First-principles data

* VTl2KO4 [Pmn21, No. 31]: HSE06 computed least direct gap 2.88 eV, computed band gap with spin-orbit coupling 2.60 eV, computed least direct gap with spin-orbit coupling 2.79 eV
* ZnIrSc2 [Fm-3m, No. 225]: r2SCAN volume 17.4 Å³/atom
* Au5Ag4Cu [P4/mmm, No. 123]: r2SCAN field gradient Vzz (Cu) -0.80 ×10²¹ V/m², field gradient's asymmetry (Cu) 0.00, quadrupole coupling size (Cu) 4.27 MHz, highest NQR line (Cu) 2.14 MHz
* double perovskite Sr2AlTaO6 [Fm-3m], holes: HSE06 with spin–orbit coupling highest power factor over relaxation time (300 K) 32 ×10¹⁰ W/(m K² s), highest power factor over relaxation time (600 K) 68 ×10¹⁰ W/(m K² s), highest power factor over relaxation time (900 K) 91 ×10¹⁰ W/(m K² s)
* RuIrZnSn [F-43m]: r2SCAN electrons per atom (filled shells, Ru 4d) 7.8, band centre from the Fermi level (filled shells, Ru 4d) -1.97 eV, electrons per atom (filled shells, Ir 5d) 8.3, band centre from the Fermi level (filled shells, Ir 5d) -2.76 eV, electrons per atom (filled shells, Zn 3d) 10, band centre from the Fermi level (filled shells, Zn 3d) -7.20 eV
* VCr2K3Se6 [C2/m, No. 12]: r2SCAN energy above hull 13 meV/atom, cohesive energy 3.59 eV/atom, density 4.36 g/cm³
* (112) Pd6CrMg surface [P4/mmm, No. 123], terminated by Pd6CrMg over Pd6CrMg: r2SCAN moment within spheres of topmost atoms (Cr) 3.62 μB
* SrBa2SbN [P4/mmm, No. 123]: r²SCAN+rVV10 formation energy -1.08 eV/atom
* La2ZrTiO7 [Imma], neutral La-on-Zr antisite, 44-atom cell: HSE06 computed widest gap near the Fermi level 3.871 eV, net spin moment of the cell 1 μB, largest spin moment on one atom 0.250 μB
* hexagonal cadmium selenide (10-10)/gadolinium vanadate (100) stack: r²SCAN+rVV10 work of separation 0.318 J/m², shortest distance across 2.39 Å, interface dipole 0.402 eV
* CuNi(SO4)2 [P21/c]: r²SCAN+U electrons per atom (filled shells, O 2p) 4.9, band centre from the valence band top (filled shells, O 2p) -3.33 eV
* In2AuPd [Fm-3m, No. 225]: PBEsol lowest optical phonon at the zone centre (negative if imaginary) 74.99 cm⁻¹
* Zn3Ru2Y3 [Cmcm, No. 63]: r2SCAN mean Bader charge (Y) 1.58 e, mean Bader charge (Ru) -1.46 e, mean Bader charge (Zn) -0.60 e
* RuMo [P-6m2, No. 187]: PBEsol+DMFT largest lasting moment of a d shell in the paramagnet 0.091 μB, largest instantaneous moment of a d shell 1.773 μB, mass enhancement of the quasiparticles 1.148
* SnPbSr2Li4 [Pmm2, No. 25]: r2SCAN permittivity at 633 nm (ε1) 9.7, permittivity at 633 nm (ε2) 31
* marcasite-type NiAs2: PBEsol electron-phonon coupling constant λ 0.278, electrons' mean free path at 300 K 10.19 nm
* GeSe2 [Ibam, No. 72], n-type carriers: r²SCAN with spin–orbit coupling Seebeck coefficient at 900 K (doping 1e+18 per cm³) -542 μV/K, Seebeck coefficient at 900 K (doping 1e+19 per cm³) -352 μV/K, Seebeck coefficient at 900 K (doping 1e+20 per cm³) -170 μV/K
* bixbyite In2O3 [Ia-3], Sn on In's site, site 8a at 0 0 0, in the growth that favours it most: r²SCAN with HSE06 band edges (remark: further charges may be stable; Its formation energy is below zero at every Fermi level, so either the crystal takes up this defect in bulk, or a competing phase that would limit it isn't listed) formation energy with Fermi level at valence band top (charge +1) -3.06 eV, formation energy with Fermi level at valence band top (charge 0) -0.49 eV
* Zn3STe2 [P3m1, No. 156], +1% [1-100] uniaxial strain: HSE06 volume 26.0 Å³/atom
* Au3Ti4Hf2C3 [C2/c, No. 15]: r2SCAN states at the Fermi level 0.60 per eV per atom
* BiGaCl4 [C2/c]: r²SCAN shifted to the HSE06 gap with spin–orbit coupling refractive index at long wavelengths 2.12, electronic permittivity 4.48, refractive index at 589 nm 2.27, birefringence at long wavelengths 0.143, birefringence at 589 nm 0.218, Abbe number 7.0
* (10-11) PtSrO3 surface [R-3, No. 148], slab thickness = 9.2 Å: HSE06 surface ionization energy 5.69 eV
* NbInO4 [C2/m, No. 12], antisite niobium on the indium sublattice: r²SCAN with HSE06 band edges unpaired electrons (charge +2) 0.00, unpaired electrons (charge +1) 1, unpaired electrons (charge 0) 2, unpaired electrons (charge -1) 3
* TiHfCAs [P63mc]: HSE06 lowest optical phonon at the zone centre (negative if imaginary) 89.66 cm⁻¹